Simulation summary

Cd<sub>2</sub>K<sub>3</sub>O<sub>6</sub>Sb (C2/m), antimony vacancy defect (v<sub>Sb</sub>) | DD-RSH-CAM | ε(4−/5−) − E<sub>v</sub>: 4.52 eV
příbramite (CuSbSe<sub>2</sub>) (Pnma), selenium vacancy defect (v<sub>Se</sub>), 4c (0.12, 0.25, 0.32) | DD-RSH-CAM (remark: further charges may be stable) | ε(2+/0) − E<sub>v</sub>: 0.59 eV | E<sub>c</sub> − ε(2+/0): 0.72 eV
beta-Ga<sub>2</sub>O<sub>3</sub> (C2/m), sulfur–hydrogen complex (S<sub>O</sub>–H<sub>i</sub>) | PBE0 (remark: S_O–H_i(+5) may not be converged; the host may rearrange around S_O–H_i(+5)) | ε(5+/3+) − E<sub>v</sub>: 1.33 eV
C<sub>4</sub>CaMg<sub>3</sub>O<sub>12</sub> (R32), lithium at the magnesium position (Li<sub>Mg</sub>) | HSE06 (remark: further charges may be stable) | ε(0/−) − E<sub>v</sub>: 0.88 eV | E<sub>c</sub> − ε(0/−): 6.16 eV
Ag<sub>2</sub>AlInO<sub>4</sub> (P-3m1), nitrogen at the oxygen position (N<sub>O</sub>), Wyckoff 2d, x = 1/3, y = 2/3, z = 0.09 | r2SCAN with HSE06 band edges (remark: further charges may be stable) | ε(0/−) − E<sub>v</sub>: 0.81 eV | E<sub>c</sub> − ε(0/−): 1.24 eV
bixbyite In2O3 (Ia-3), Hf on In's site next to Zn on In's site | r2SCAN | ε(+/0) − E<sub>v</sub>: 0.19 eV
CaGa<sub>2</sub>Se<sub>4</sub> (I422), nickel at the gallium position (Ni<sub>Ga</sub>) | r2SCAN+rVV10 with HSE06 band edges | ε(+/0) − E<sub>v</sub>: 0.16 eV | E<sub>c</sub> − ε(+/0): 2.47 eV | ε(0/−) − E<sub>v</sub>: 0.94 eV | E<sub>c</sub> − ε(0/−): 1.68 eV | ε(−/2−) − E<sub>v</sub>: 2.32 eV | E<sub>c</sub> − ε(−/2−): 0.31 eV
m-HfO<sub>2</sub>, fluorine–nitrogen complex (F<sub>O</sub>–N<sub>O</sub>) | PBE0 | ε(5+/3+) − E<sub>v</sub>: 1.43 eV | ε(3+/0) − E<sub>v</sub>: 1.87 eV | ε(0/−) − E<sub>v</sub>: 6.07 eV
In<sub>2</sub>O<sub>5</sub>Ra<sub>2</sub> (Ima2), magnesium at the indium position (Mg<sub>In</sub>), 4b site (0.25, 0.56, 0.02) | r2SCAN with HSE06 band edges (remark: further charges may be stable) | ε(0/−) − E<sub>v</sub>: 0.74 eV | E<sub>c</sub> − ε(0/−): 1.15 eV
B<sub>2</sub>BaHfO<sub>6</sub> (R-3c), hafnium on the barium site (Hf<sub>Ba</sub>) | DD-RSH-CAM | ε(−/2−) − E<sub>v</sub>: 7.34 eV | E<sub>c</sub> − ε(−/2−): 1.34 eV | ε(2−/3−) − E<sub>v</sub>: 7.41 eV | E<sub>c</sub> − ε(2−/3−): 1.27 eV | ε(3−/4−) − E<sub>v</sub>: 7.82 eV | E<sub>c</sub> − ε(3−/4−): 0.86 eV
CdIn<sub>4</sub>P<sub>4</sub>Se (R3m), nitrogen at the selenium position (N<sub>Se</sub>) | r2SCAN+rVV10 with HSE06 band edges | ε(0/−) − E<sub>v</sub>: 0.06 eV | E<sub>c</sub> − ε(0/−): 1.19 eV
beta-O<sub>5</sub>V<sub>2</sub>, oxygen vacancy defect (Va<sub>O</sub>), Wyck. 2e, frac. coords [0.68, 0.25, 0.0] | HSE06 (remark: further charges may be stable) | ε(2+/+) − E<sub>v</sub>: 1.49 eV | E<sub>c</sub> − ε(2+/+): 1.40 eV
Ag2MgSiSe3S (Cm), Al on Si's site | r2SCAN with HSE06 band edges | ε(0/−) − E<sub>v</sub>: 0.16 eV | E<sub>c</sub> − ε(0/−): 1.74 eV
Rb3Ac2BiS6 (C2/m), Bi on Ac's site | HSE06 | ε(0/4−) − E<sub>v</sub>: 2.96 eV | E<sub>c</sub> − ε(0/4−): 0.80 eV
Y3ONS2 (C2/m), Mn on Y's site, site 4i at 0.39 0 0.06 | DD-RSH-CAM | ε(+/0) − E<sub>v</sub>: 0.47 eV | E<sub>c</sub> − ε(+/0): 3.33 eV | ε(0/−) − E<sub>v</sub>: 1.21 eV | E<sub>c</sub> − ε(0/−): 2.59 eV
BaP3 (C2/m), Si on P's site, site 4i at 0.41 0 0.02 | HSE06 (remark: further charges may be stable) | ε(+/−) − E<sub>v</sub>: 0.61 eV | E<sub>c</sub> − ε(+/−): 0.56 eV
monoclinic Bi<sub>4</sub>O<sub>12</sub>Ti<sub>3</sub>, interstitial bismuth (Bi<sub>i</sub>) | HSE06 (remark: further charges may be stable; From another starting structure this defect rearranged the whole cell, so a lower form exists, its energies are upper limits, and its levels may be wrong) | ε(3+/+) − E<sub>v</sub>: 2.79 eV | E<sub>c</sub> − ε(3+/+): 1.04 eV | ε(+/−) − E<sub>v</sub>: 3.27 eV | E<sub>c</sub> − ε(+/−): 0.56 eV
Bi<sub>4</sub>Ge<sub>3</sub>O<sub>12</sub> (I-43d), nickel at the germanium position (Ni<sub>Ge</sub>) | r2SCAN with HSE06 band edges (remark: further charges may be stable) | ε(+/0) − E<sub>v</sub>: 0.71 eV | E<sub>c</sub> − ε(+/0): 4.25 eV | ε(0/−) − E<sub>v</sub>: 1.23 eV | E<sub>c</sub> − ε(0/−): 3.73 eV | ε(−/2−) − E<sub>v</sub>: 2.56 eV | E<sub>c</sub> − ε(−/2−): 2.40 eV
wurtzite-stannite Cu<sub>2</sub>GeHgS<sub>4</sub>, aluminum at the germanium position (Al<sub>Ge</sub>) | HSE06 | ε(0/−) − E<sub>v</sub>: 0.05 eV | E<sub>c</sub> − ε(0/−): 1.13 eV
AgCuS (Cmcm), Cu vacancy | r2SCAN with HSE06 band edges | ε(0/−) − E<sub>v</sub>: 0.04 eV | E<sub>c</sub> − ε(0/−): 0.98 eV
CaF<sub>2</sub> (Fm-3m), vacancy–vacancy complex (v<sub>F</sub>–v<sub>F</sub>) | HSE06 | ε(2+/+) − E<sub>v</sub>: 6.53 eV | E<sub>c</sub> − ε(2+/+): 2.92 eV | ε(+/0) − E<sub>v</sub>: 7.49 eV | E<sub>c</sub> − ε(+/0): 1.96 eV | ε(0/−) − E<sub>v</sub>: 8.54 eV | E<sub>c</sub> − ε(0/−): 0.92 eV
GeMg<sub>2</sub>N<sub>4</sub>Sn (Pmn2<sub>1</sub>), germanium vacancy defect (v<sub>Ge</sub>) | HSE06 | ε(4+/3+) − E<sub>v</sub>: 0.17 eV | E<sub>c</sub> − ε(4+/3+): 2.56 eV | ε(3+/2+) − E<sub>v</sub>: 0.37 eV | E<sub>c</sub> − ε(3+/2+): 2.36 eV | ε(2+/+) − E<sub>v</sub>: 1.37 eV | E<sub>c</sub> − ε(2+/+): 1.36 eV
rock-salt MgO, gallium at the magnesium position (Ga<sub>Mg</sub>) | PBE0 | ε(+/−) − E<sub>v</sub>: 6.07 eV
N<sub>3</sub>ScW (R3c), interstitial tungsten (W<sub>i</sub>) | r2SCAN with HSE06 band edges (remark: further charges may be stable) | ε(2+/+) − E<sub>v</sub>: 2.43 eV | E<sub>c</sub> − ε(2+/+): 0.01 eV | ε(+/0) − E<sub>v</sub>: 2.44 eV | E<sub>c</sub> − ε(+/0): 0.00 eV